Computed values

HSE06 gives AgAu₂Sc₆Ga₃O₁₅ [P6̄m2] a calculated energy gap including spin-orbit interaction of 2.50 eV.
r2SCAN predicts that the scandium antimonide Sc₈Sb [I4/mmm] has a calculated energy gap including spin-orbit interaction of 0.00 eV.
HSE06 predicts that a random alloy of Al₁.₇₉₂In₀.₂₀₈O₃ [R3̄c] has a calculated energy gap including spin-orbit interaction of 6.45 eV.
r2SCAN gives the scandium nickel gold carbide Sc₂NiAuC [P4/mmm] a calculated energy gap including spin-orbit interaction of 0.00 eV.